r²SCAN gives Nb2Ni9Au (P4/mmm, No. 123) an interband ε2 (0.5 eV) of 27, an interband ε2 (0.75 eV) of 59, an interband ε2 (1 eV) of 66, an interband ε2 (1.25 eV) of 59, an interband ε2 (1.5 eV) of 59 and an interband ε2 (2 eV) of 36.